## KPtAs (P2₁/c, No. 14)
r²SCAN results
total magnetic moment: 0.00 μB/formula unit

## Bi₂TeS₂ (R3̄m, No. 166)
r2SCAN+rVV10 results
total magnetic moment: 0.00 μB/formula unit

## La₂ZnIn (Fm3̄m, No. 225)
r²SCAN results
magnetic moment: 0.69 μB per formula unit

## Zr5W2Ge2C6 (P63/mmc)
r²SCAN results
magnetic moment: 0.00 μB/formula unit

## Ba₄CdS₅ (R3̄m, No. 166)
r2SCAN+rVV10 results
magnetic moment per formula unit: 0.00 μB

## YSc₃S₆ (P2₁/m, No. 11)
r2SCAN+rVV10 results
net magnetisation: 0.00 μB per formula unit

## HfTa₂N₄H₂ (P3̄m1, No. 164)
r²SCAN results
total magnetic moment: 0.00 μB per formula unit

## Nd₂CuO₄ (I4/mmm, No. 139)
N12 results
remark: other calculations of this phase find no net moment
total spin moment: 5.73 μB per formula unit

## TiFeO3 (R3c)
rVV10+U results
magnetic moment: 0.00 μB per formula unit

## InZrF5 (P4mm)
PBE results
total magnetic moment: 0.00 μB/formula unit

## MnSi₂ (P6₂22, No. 180)
LDA (VWN) results
magnetic moment: 0.99 μB/formula unit

## Y₄FeTaO₁₀ (Pmc2₁, No. 26)
r2SCAN+U results
magnetic moment per formula unit: 0.00 μB

## Ti₃RhPdIn₃ (P6̄, No. 174)
r²SCAN results
total spin moment per formula unit: 0.00 μB

## Mn₂Pd₄InBi (C2/m, No. 12)
PBEsol results
remark: another spin order may be lower
total spin moment: 8.63 μB per formula unit

## AgCoS₂ (R3m, No. 160)
r2SCAN+rVV10 results
net moment per formula unit: 0.00 μB

## La₂AlSe₅ (P2₁/m, No. 11)
r2SCAN+rVV10 results
total spin moment per formula unit: 0.00 μB